1. Cl6Rb2RhTl (space group No. 225): r2SCAN+rVV10 shifted to the HSE06 gap direct absorption coefficient at 589 nm 0.00 per μm, ideal solar conversion efficiency of a 0.5 micron thick PV cell without phonon-assisted absorption 13.4 %
2. ordered Mg0.125Zn0.875Se (space group No. 216): r2SCAN shifted to the HSE06 gap direct absorption coefficient at 589 nm 0.00 per μm, ideal solar conversion efficiency of a 0.5 micron thick PV cell without phonon-assisted absorption 11.8 %
3. Sr3BiP (space group Pm-3m): r2SCAN+rVV10 shifted to the HSE06 gap direct absorption coefficient at 589 nm 26 per μm, ideal solar conversion efficiency of a 0.5 micron thick PV cell without phonon-assisted absorption 8.5 %
4. F6Fr2NbRb (space group No. 225): r2SCAN shifted to the HSE06 gap direct absorption coefficient at 589 nm 0.00 per μm, ideal solar conversion efficiency of a 0.5 micron thick PV cell without phonon-assisted absorption 0.1 %
5. ClCs4O12 (space group No. 204): r2SCAN shifted to the HSE06 gap direct absorption coefficient at 589 nm 0.00 per μm, ideal solar conversion efficiency of a 0.5 micron thick PV cell without phonon-assisted absorption 22.0 %
6. K2NaInH6 (space group Fm-3m): r2SCAN shifted to the HSE06 gap direct absorption coefficient at 589 nm 0.00 per μm, ideal solar conversion efficiency of a 0.5 micron thick PV cell without phonon-assisted absorption 0.6 %
7. CoFeLi2O4 (space group No. 15): r2SCAN+U shifted to the HSE06 gap direct absorption coefficient at 589 nm 0.00 per μm
8. sulvanite-type copper tantalum telluride: r2SCAN+rVV10 shifted to the HSE06 gap direct absorption coefficient at 589 nm 0.00 per μm, ideal solar conversion efficiency of a 0.5 micron thick PV cell without phonon-assisted absorption 12.1 %
9. BiRhSe (space group No. 198): r2SCAN shifted to the HSE06 gap direct absorption coefficient at 589 nm 73 per μm, ideal solar conversion efficiency of a 0.5 micron thick PV cell without phonon-assisted absorption 18.2 %
10. half-Heusler AsHfRh: r2SCAN shifted to the HSE06 gap direct absorption coefficient at 589 nm 9.3 per μm, ideal solar conversion efficiency of a 0.5 micron thick PV cell without phonon-assisted absorption 29.5 %